PrCuGe2 (space group No. 63) by DFT (r2SCAN) => g(EF) 0.22 per eV per atom
baddeleyite-type HfO2(001)/Fe(110) interface by r2SCAN+rVV10 (remark: this method failed a lab check: a work of adhesion's change between two substrates) => ideal work of separation 1.88 J/m^2, Wad (capped at 2γ_metal) 1.88 J/m^2, contact angle θ 110 degrees
YbAuIn (space group No. 189) by DFT (r2SCAN) => CIELAB lightness L* 82, a* (CIELAB colour) -1, CIE b* 4, colour coordinate C* (CIELAB) 4
CO2 (space group P42/mnm), N on O's site by r2SCAN+rVV10, against HSE06's band edges (remark: relaxed again to a volume 9% smaller than its try's) => deepest defect level measured from the nearest band edge 3.81 eV, acceptor level above the VBM 4.62 eV, classical carrier capture barrier ΔEb 11.00 eV, acceptor-related emission peak energy 4.22 eV
monoclinic double perovskite strontium cobalt tungstate by r2SCAN+U => rms displacement of W along the a axis at 298 K 0.058 Å, u_rms(W) along b at 298 K 0.058 Å, square root of the c-axis mean-square displacement (MSD) of W at 298 K 0.060 Å, rms displacement of O along the a axis at 298 K 0.089 Å, u_rms(O) along b at 298 K 0.094 Å, square root of the c-axis mean-square displacement (MSD) of O at 298 K 0.092 Å
SrNb2O6 (strontium metaniobate) (space group No. 12), p-type transport by r2SCAN with spin–orbit coupling => Seebeck coefficient (1e+18 cm⁻³ doping, 900 K) 865 uV/K, Seebeck coefficient (1e+19 cm⁻³ doping, 900 K) 667 uV/K, Seebeck coefficient (1e+20 cm⁻³ doping, 900 K) 469 uV/K, Seebeck coefficient (1e+21 cm⁻³ doping, 900 K) 273 uV/K
Ca2IrGa3 (space group No. 194) by DFT (r2SCAN) => volume 18.9 Å3/atom
YbAl2 (ytterbium dialuminide) (space group No. 227), neutral interstitial oxygen, periodic cell with 24 atoms by optB86b-vdW => density of states N(E) averaged over approximately EF ± 0.4 eV 0.447 states/eV per atom
ZrInGa2 (space group No. 119), at the lattice parameters of ZrInAl2 by SCAN => density of states N(E) averaged over approximately EF ± 0.2 eV 0.283 states/eV per atom, Fermi velocity averaged over the Fermi surface 7.562 10⁵ m/s
κ-aluminium fluoride, free carriers (electrons) by r2SCAN with spin–orbit coupling => Seebeck coefficient (1e+18 cm⁻³ doping, 300 K) -423 uV/K, Seebeck coefficient (1e+19 cm⁻³ doping, 300 K) -229 uV/K, Seebeck coefficient (1e+20 cm⁻³ doping, 300 K) -73 uV/K
Ba3Mg4La(110) slab (space group No. 123), 8.8 Å thick film by r2SCAN+D3(BJ)-ATM (remark: doubtful: it includes the strain energy of another functional's geometry) => surface energy 0.59 J/m^2
Ca3Tl5 (space group No. 63) by r2SCAN+rVV10 => volume 27.9 Å3/atom
Mg2OsCu3 (space group R-3m), (0001) surface by DFT (r2SCAN) => surface energy 1.49 J/m^2
RhSF (space group P3m1), at 300 K by r2SCAN+rVV10 => phononic part of the thermal conductivity 36 W m⁻¹ K⁻¹, phonon thermal conductivity of the isotopically pure crystal 36 W m⁻¹ K⁻¹, lattice contribution to the thermal conductivity with 100 nm grains 20 W m⁻¹ K⁻¹, thermal diffusivity of the lattice 15 mm²/s, volumetric heat capacity at constant volume 2.37 MJ/(m³ K), heat-capacity-weighted anharmonic phonon linewidth as a percentage of frequency 0.81
Hf3Mn2In (space group No. 65), at the lattice parameters of Hf3Ti2In by HISS => calculated energy band gap 0.00 eV
HfNi3 (space group R-3m), (10-11) surface, ending in 2 Ni over 2 Ni and Ni by DFT (r2SCAN) => electron work function 4.64 eV